DFT results

Within HSE06, La on Al's site next to interstitial O in α-Al2O3 [R-3c] is found to have a (+2/+1) double donor level above the valence band of 0.40 eV, a (+2/+1) double donor level below the conduction band of 7.70 eV, a (+1/0) donor level above the valence band of 1.44 eV, a (+1/0) donor level below the conduction band of 6.66 eV, a (0/−2) transition level above the valence band of 4.28 eV and a (0/−2) transition level below the conduction band of 3.82 eV. Within HSE06, F_O in tetragonal scheelite bismuth orthovanadate is found to have a (+1/0) donor level above the valence band of 1.82 eV and a (+1/0) donor level below the conduction band of 1.47 eV. Within HSE06, Hf vacancy in Hf2ON2 [I4/mmm] is found to have a (−3/−4) transition level above the valence band of 1.55 eV and a (−3/−4) transition level below the conduction band of 1.47 eV. Within r²SCAN, an In_Ga-N_i pair in gallium mononitride (remark: In_Ga–N_i(-1) is lower with its parts further apart) is found to have a (0/−1) acceptor level above the valence band of 2.11 eV. Within HSE06, interstitial Hg in MgHgS2 [P3m1] (remark: further charges may be stable) is found to have a (+2/0) transition level above the valence band of 1.48 eV and a (+2/0) transition level below the conduction band of 0.25 eV. Within HSE06, an Y_La-V_O pair in hexagonal lanthanum(III) oxide is found to have a (+2/+1) double donor level above the valence band of 3.94 eV, a (+2/+1) double donor level below the conduction band of 1.36 eV, a (+1/0) donor level above the valence band of 4.16 eV, a (+1/0) donor level below the conduction band of 1.15 eV, a (0/−2) transition level above the valence band of 5.09 eV and a (0/−2) transition level below the conduction band of 0.22 eV. Within HSE06, Sc_Mg in anti-bixbyite trimagnesium dinitride (remark: further charges may be stable) is found to have a (+1/0) donor level above the valence band of 2.72 eV and a (+1/0) donor level below the conduction band of 0.03 eV. Ta_i in M'-lutetium orthotantalate [P2/c, No. 13] was studied in DD-RSH-CAM, where its (+2/+1) double donor level above the valence band equals 4.60 eV, its (+2/+1) double donor level below the conduction band equals 2.35 eV, its (+1/0) donor level above the valence band equals 5.13 eV, its (+1/0) donor level below the conduction band equals 1.82 eV, its (0/−1) acceptor level above the valence band equals 5.47 eV and its (0/−1) acceptor level below the conduction band equals 1.48 eV. Within HSE06, a S_O-Cu_i pair in quartz (silicon(IV) oxide) [P3221, No. 154] (remark: S_O–Cu_i(+2) is lower with its parts further apart) is found to have a (+2/+1) double donor level above the valence band of 1.31 eV and a (+2/+1) double donor level below the conduction band of 6.47 eV. Within r²SCAN, a Ga_Si-Ni_i pair in elemental silicon (remark: at or just beyond a band edge in HSE06) is found to have a (+1/0) donor level above the valence band of -0.03 eV. Within r²SCAN with HSE06 band edges, Cl_S in KNaS [Pnma, No. 62] (remark: further charges may be stable) is found to have a (+1/0) donor level above the valence band of 3.54 eV and a (+1/0) donor level below the conduction band of 0.07 eV. Ge_B in ν-samarium orthoborate (Wyckoff position 2i (0.02, 0.79, 0.24)) was studied in r²SCAN with HSE06 band edges (remark: further charges may be stable; 4f levels left out), where its (+1/−1) transition level above the valence band equals 3.30 eV and its (+1/−1) transition level below the conduction band equals 3.67 eV. V_In in ZrAuIn [F-43m, No. 216] was studied in HSE06, where its (+2/+1) double donor level above the valence band equals 0.22 eV, its (+2/+1) double donor level below the conduction band equals 0.46 eV, its (+1/0) donor level above the valence band equals 0.33 eV, its (+1/0) donor level below the conduction band equals 0.35 eV, its (0/−1) acceptor level above the valence band equals 0.52 eV and its (0/−1) acceptor level below the conduction band equals 0.16 eV. H_i in antimony tritelluride [C2/m, No. 12] was studied in r²SCAN+rVV10 with HSE06 band edges (remark: further charges may be stable), where its (+1/−1) transition level above the valence band equals 0.42 eV and its (+1/−1) transition level below the conduction band equals 0.10 eV. Within r²SCAN with HSE06 band edges, Ga_i in defect chalcopyrite zinc selenogallate is found to have a (+3/+1) transition level above the valence band of 1.44 eV, a (+3/+1) transition level below the conduction band of 1.08 eV, a (+1/0) donor level above the valence band of 2.45 eV and a (+1/0) donor level below the conduction band of 0.06 eV. Within HSE06, La_Ba in Ba4Sb6O19 [I23, No. 197] (remark: further charges may be stable) is found to have a (+1/0) donor level above the valence band of 2.73 eV and a (+1/0) donor level below the conduction band of 0.05 eV.